Simulation summary

formula, space group, functional, result
cubic Li6SnI8, Fm-3m, r²SCAN+rVV10 shifted to the HSE06 gap, "static index of refraction (electronic only) 2.18; optical permittivity ε_opt 4.76; n at 589 nm 2.30; Abbe value 13; E_onset (direct absorption, α = 1/μm) 3.42 eV; calculated energy difference ΔE (absorption onset minus band gap) 0.35 eV"
monoclinic LiCoPO4, C2/c, r²SCAN+U shifted to the HSE06 gap, static index of refraction (electronic only) 1.72; optical permittivity ε_opt 2.97; n at 589 nm 1.74; birefringence in the long-wavelength limit 0.035; Δn(589 nm) 0.039; Abbe value 59
orthorhombic BaSn2O3, Pnn2, r²SCAN shifted to the HSE06 gap, "static index of refraction (electronic only) 2.29; optical permittivity ε_opt 5.23; n at 589 nm 2.78; birefringence in the long-wavelength limit 0.132; Δn(589 nm) 0.559; E_onset (direct absorption, α = 1/μm) 2.05 eV"
monoclinic RbBa2P5O15, Pc, r²SCAN shifted to the HSE06 gap, static index of refraction (electronic only) 1.59; optical permittivity ε_opt 2.52; n at 589 nm 1.60; birefringence in the long-wavelength limit 0.009; Δn(589 nm) 0.009; Abbe value 80